Computed values

| crystal | space group | functional | volume of the unit cell [Å³] | number of formula units Z |
|---|---|---|---|---|
| tetragonal VLu2AsO8 | #119 | LDA+U | 292.8 | 2 |